1. OsSc₃C₄ [C2/m, monoclinic]: r2SCAN with spin–orbit coupling (remark: The undoped crystal's own electrons and holes change the coefficient by 10 μV/K or more up to 10²¹ per cm³ at 300 K, up to 10²¹ at 600 K and up to 10²¹ at 900 K, and the second set's often at heavier doping and lower temperature too. Those values hang on the overlap, and on giving electrons and holes the same relaxation time. r2SCAN can close a real gap. HSE06 gives these bands no gap) σ/τ (undoped, best-conducting axis, 300 K) 270 ×10¹⁸ per Ω m s, σ/τ (undoped, best-conducting axis, 600 K) 270 ×10¹⁸ per Ω m s, σ/τ (undoped, best-conducting axis, 900 K) 270 ×10¹⁸ per Ω m s, relaxation-time-normalized conductivity at 300 K (undoped, second-highest principal value) 79 ×10¹⁸ per Ω m s, relaxation-time-normalized conductivity at 600 K (undoped, second-highest principal value) 78 ×10¹⁸ per Ω m s, relaxation-time-normalized conductivity at 900 K (undoped, second-highest principal value) 77 ×10¹⁸ per Ω m s
2. Ag₃PtLa₄ [P4/mmm, tetragonal]: r2SCAN meta-GGA (remark: metallic, and in good metals electrons carry most of the heat) B/G 3.84, speed of sound (longitudinal) 3.16 km s⁻¹, shear wave velocity 1.39 km s⁻¹, average elastic wave velocity vm 1.57 km s⁻¹, Debye temperature 156 K, minimum lattice thermal conductivity κ_min 0.37 W/m-K
3. PaIO₆ [R-3, rhombohedral]: r2SCAN with spin–orbit coupling VB spin splitting 0.00 meV, valence-band spin-splitting constant 0.00 eV Å, conduction-electron spin splitting 0.00 meV, spin-splitting strength α in the conduction band 0.00 eV Å
4. MgO(100)/Pb₂O₃(10-1): r2SCAN+rVV10 work per unit area to separate the interface into two free surfaces 0.735 J/m2, minimum interfacial distance 2.13 Å, interface dipole barrier -0.297 eV
5. Ni₂YbSi₂ [I4/mmm, tetragonal]: r2SCAN meta-GGA rigidity modulus 68.0 GPa, Young modulus 174 GPa, ν 0.28, ρ_calc 7.85 g/cm³, bulk modulus (K) 130 GPa, universal elastic anisotropy (AU) 0.23
6. Mo₃Fe₂AgO₁₂ [P-1, triclinic]: r2SCAN+U ρ_calc 4.52 g/cm³, formation energy with respect to competing phases 19 meV per atom
7. AlCa₃P₃ [Pnma, orthorhombic]: r2SCAN meta-GGA B/G 1.53, speed of sound (longitudinal) 6.42 km s⁻¹, shear wave velocity 3.79 km s⁻¹, average elastic wave velocity vm 4.20 km s⁻¹, Debye temperature 441 K, minimum lattice thermal conductivity κ_min 0.97 W/m-K
8. MgPd14Pt [P4/mmm]: r2SCAN meta-GGA total DOS at the Fermi energy calculated with SOC 1.32 per eV per atom
9. Pt2ZnGa2 [P-3m1]: r2SCAN meta-GGA transport spin polarisation Pt (negative for minority spin) 0.00 %, ωp,min over all directions 5.79 eV, free-carrier plasma frequency along the direction where it is highest 7.03 eV, resistivity–mean free path product 11.3 10⁻¹⁶ Ω m², best-axis resistivity scaling figure of merit ρ0 × λ 10.1 10⁻¹⁶ Ω m², ρ × λ (worst-case axis) 14.6 10⁻¹⁶ Ω m²
10. Mg3BN3 [P63/mmc], Mg vacancy, site 4f at 1/3 2/3 0.12: r2SCAN with HSE06 band edges zero-phonon transition energy for hole capture by the q = -2 defect 1.69 eV, Franck–Condon relaxation energy on hole trapping by the -2 charge state 0.51 eV, mean phonon energy of the q → q + 1 hole-capture transition with q = -2 59 meV, lower bound to the Huang-Rhys S factor for hole capture at a centre in charge state -2 8.6, classical energy barrier for hole capture by multiphonon emission at charge -2 0.69 eV, Eem (radiative h⁺ capture, initial charge -2) 1.18 eV
11. Ga₃Ru₂Sr₂ [C2/m, monoclinic]: r2SCAN meta-GGA Sr-site Vzz -9.21 ×10²¹ V/m², strontium electric field gradient (EFG) asymmetry parameter 0.39, Sr NQCC (absolute value) 67.9 MHz, highest Sr NQR frequency 11.2 MHz, Ru-site Vzz -10.5 ×10²¹ V/m², ruthenium electric field gradient (EFG) asymmetry parameter 0.63
12. BaPbI [R-3m]: r2SCAN+D3(BJ) average volume per atom 43.7 Å³ per atom